Simulation summary

Within r2SCAN meta-GGA, Os$_{2}$Zr$_{4}$N (Fd$\bar{3}$m, No. 227) is found to have a conventional cell volume (112 atoms) of 1902 Å³ and a volume per atom of 16.98 Å³.
Within DFT (PBEsol), In$_{4}$MgSb$_{4}$S (R3m, No. 160) is found to have a conventional cell volume (hexagonal axes) of 974.8 Å³ and a number of formula units Z of 3.
molybdenum disulfide (I$\bar{4}$2d, No. 122) was studied in r²SCAN+D4, where its conventional cell volume equals 288.8 Å³, its number of formula units Z equals 4 and its volume per atom equals 24.07 Å³.
Within DFT (PBEsol), ZrRhBi (F-43m) is found to have a conventional cell volume (Z = 4) of 257.4 Å³.
Within r²SCAN+U, Fe$_{2}$LiF$_{6}$ (P1, No. 1) is found to have a conventional cell volume of 106.1 Å³ and a number of formula units Z of 1.
Within CHGNet 0.3.0+D3(BJ) (machine-learned potential), GaBNP (P$\bar{6}$m2, No. 187) is found to have a conventional cell volume of 59.75 Å³ and a number of formula units Z of 1.
Bi$_{2}$Al$_{3}$SbO$_{6}$ (C2/m, No. 12) was studied in r2SCAN meta-GGA, where its conventional cell volume equals 321.4 Å³, its number of formula units Z equals 2 and its volume per atom equals 13.39 Å³.
IrTi$_{2}$H$_{2}$ (I4/mmm, No. 139) was studied in r2SCAN meta-GGA, where its conventional cell volume (10 atoms) equals 101.9 Å³.
NiCo$_{3}$Ti$_{4}$ (Amm2, No. 38) was studied in HSE06 hybrid DFT, where its conventional cell volume (Z = 2) equals 208.2 Å³.
H-lanthanum borate was studied in PBE+D3, where its conventional cell volume equals 128.7 Å³ and its number of formula units Z equals 2.
W$_{6}$P$_{5}$N (P$\bar{6}$2m, No. 189) was studied in DFT (PBEsol), where its conventional cell volume (12 atoms) equals 163.5 Å³ and its volume per atom equals 13.63 Å³.
NaCuHgTe2 (P-4m2) was studied in DFT (PBEsol), where its conventional cell volume equals 139.1 Å³ and its number of atoms in the cell equals 5.
Within r2SCAN meta-GGA, Ga$_{7}$P$_{2}$As$_{3}$Sb$_{2}$ (Cm, No. 8) is found to have a conventional cell volume (28 atoms) of 661.0 Å³ and a volume per atom of 23.61 Å³.
AsTaO$_{4}$ (Cm, No. 8) was studied in r²SCAN+D3(BJ)-ATM, where its conventional cell volume (12 atoms) equals 167.5 Å³.
MnB$_{3}$ (C2/m, No. 12) was studied in r2SCAN meta-GGA, where its conventional cell volume equals 118.7 Å³, its number of atoms in the cell equals 16 and its volume per atom equals 7.420 Å³.
BiPt$_{4}$La$_{4}$Sb$_{3}$ (P$\bar{4}$3m, No. 215) was studied in MACE-MPA-0+D3(BJ) (machine-learned potential), where its conventional cell volume equals 310.6 Å³, its number of atoms in the cell equals 12 and its volume per atom equals 25.89 Å³.
Within r2SCAN meta-GGA, Ni$_{2}$Pd$_{3}$CoSi$_{3}$ (I$\bar{4}$m2, No. 119) is found to have a conventional cell volume (Z = 2) of 255.8 Å³ and a volume per atom of 14.21 Å³.
Nb4AsP3 (C2) was studied in r2SCAN meta-GGA, where its conventional cell volume equals 261.9 Å³ and its number of atoms in the cell equals 16.
Within r2SCAN meta-GGA, Al$_{2}$GaIn$_{2}$P$_{3}$Sb$_{2}$ (Cm, No. 8) is found to have a conventional cell volume of 513.1 Å³ and a number of atoms in the cell of 20.
CuPN$_{2}$ (I$\bar{4}$2d, No. 122) was studied in PET-OMat-S (machine-learned potential), where its conventional cell volume (16 atoms) equals 156.2 Å³ and its volume per atom equals 9.760 Å³.
GaCo$_{4}$VMn$_{2}$ (Amm2, No. 38) was studied in r2SCAN meta-GGA (remark: doubtful), where its conventional cell volume (Z = 4) equals 376.5 Å³.
Within MACE-MPA-0 (machine-learned potential), tin dioxide (P3$_{2}$21, No. 154) is found to have a conventional cell volume (9 atoms) of 174.2 Å³.
Within r2SCAN meta-GGA, Ag$_{5}$Pt$_{13}$Mg$_{2}$ (R3m, No. 160) is found to have a conventional cell volume (hexagonal axes) of 937.8 Å³, a number of atoms in the cell of 60 and a volume per atom of 15.63 Å³.
NiIrGaAl (P4mm) was studied in r2SCAN meta-GGA, where its conventional cell volume equals 51.04 Å³ and its number of atoms in the cell equals 4.